First-principles data

r²SCAN run on NbV2P (Cmcm) finished: second-order elastic constant C44 = 111 GPa, second-order elastic constant C55 = 127 GPa, second-order elastic constant C66 = 124 GPa
r²SCAN run on YCo2B2C (I4/mmm) finished: second-order elastic constant C11 = 308 GPa, second-order elastic constant C12 = 151 GPa, second-order elastic constant C13 = 131 GPa, second-order elastic constant C33 = 282 GPa, second-order elastic constant C44 = 68.7 GPa, second-order elastic constant C66 = 154 GPa
r²SCAN run on Tm3Li2Ge3 (Cmcm, #63) finished: second-order elastic constant C11 = 149 GPa, second-order elastic constant C12 = 46.3 GPa, second-order elastic constant C13 = 30.1 GPa, second-order elastic constant C22 = 73.4 GPa, second-order elastic constant C23 = 42.4 GPa, second-order elastic constant C33 = 171 GPa
r2SCAN+rVV10 run on NbCoTe5 (Cmcm, #63) finished: second-order elastic constant C11 = 105 GPa, second-order elastic constant C12 = 17.3 GPa, second-order elastic constant C13 = 28.1 GPa, second-order elastic constant C22 = 47.1 GPa, second-order elastic constant C23 = 20.0 GPa, second-order elastic constant C33 = 139 GPa
r²SCAN run on Zn8Mg3Ca (P3m1, #156) finished: second-order elastic constant C11 = 119 GPa, second-order elastic constant C12 = 51.8 GPa, second-order elastic constant C13 = 33.9 GPa, second-order elastic constant C33 = 138 GPa, second-order elastic constant C44 = 33.7 GPa, second-order elastic constant C14 = -2.0 GPa
r²SCAN run on HfMgSc6 (P4/mmm, #123) finished: second-order elastic constant C11 = 80.4 GPa, second-order elastic constant C12 = 45.6 GPa, second-order elastic constant C13 = 46.6 GPa, second-order elastic constant C33 = 76.4 GPa, second-order elastic constant C44 = 49.5 GPa, second-order elastic constant C66 = 48.3 GPa
r²SCAN run on AlCo2La2 (C2/c, #15) finished: second-order elastic constant C46 = -3.4 GPa
r²SCAN run on Al4Cu2La3 (C2/m, #12) finished: second-order elastic constant C46 = 4.5 GPa
r2SCAN+rVV10 run on NiSc6Br10 (P-1) finished: second-order elastic constant C11 = 69.0 GPa, second-order elastic constant C12 = 13.7 GPa, second-order elastic constant C13 = 13.2 GPa, second-order elastic constant C22 = 66.1 GPa, second-order elastic constant C23 = 13.6 GPa, second-order elastic constant C33 = 58.9 GPa
r²SCAN run on α-Ta2C (P-3m1, #164) finished: second-order elastic constant C11 = 494 GPa, second-order elastic constant C12 = 173 GPa, second-order elastic constant C13 = 148 GPa, second-order elastic constant C33 = 531 GPa, second-order elastic constant C44 = 135 GPa, second-order elastic constant C14 = -45.5 GPa
r2SCAN+U run on FeLa2CaO6 (P-1, #2) finished: second-order elastic constant C11 = 203 GPa, second-order elastic constant C12 = 98.2 GPa, second-order elastic constant C13 = 119 GPa, second-order elastic constant C22 = 218 GPa, second-order elastic constant C23 = 104 GPa, second-order elastic constant C33 = 198 GPa
r²SCAN run on Cu3Pt4Mn2 (C2/m, #12) finished: second-order elastic constant C44 = 104 GPa, second-order elastic constant C55 = 61.2 GPa, second-order elastic constant C66 = 93.8 GPa, second-order elastic constant C15 = 26.5 GPa, second-order elastic constant C25 = 4.2 GPa, second-order elastic constant C35 = -22.6 GPa
r²SCAN run on RbH3P2O6 (P-1, #2) finished: second-order elastic constant C24 = -4.3 GPa, second-order elastic constant C25 = 2.5 GPa, second-order elastic constant C26 = -1.2 GPa, second-order elastic constant C34 = -0.7 GPa, second-order elastic constant C35 = -0.6 GPa, second-order elastic constant C36 = -0.4 GPa
r2SCAN+U+rVV10 run on CrI3 (C2/m, #12) finished: second-order elastic constant C11 = 47.9 GPa, second-order elastic constant C12 = 11.1 GPa, second-order elastic constant C13 = 5.7 GPa, second-order elastic constant C22 = 48.6 GPa, second-order elastic constant C23 = 5.6 GPa, second-order elastic constant C33 = 25.1 GPa
r²SCAN run on MnY2S4 (Fd-3m, #227) finished: second-order elastic constant C11 = 94.7 GPa, second-order elastic constant C12 = 53.3 GPa, second-order elastic constant C44 = 31.8 GPa
r²SCAN run on Sn2Au4Ca3 (C2/m, #12) finished: second-order elastic constant C11 = 86.6 GPa, second-order elastic constant C12 = 65.1 GPa, second-order elastic constant C13 = 44.5 GPa, second-order elastic constant C22 = 129 GPa, second-order elastic constant C23 = 53.0 GPa, second-order elastic constant C33 = 87.1 GPa